Computed values

- LaTcN3 (C2/c): r2SCAN formation energy -0.78 eV/atom
- KTP-type O5PTiTl: RPBE formation energy -2.21 eV/atom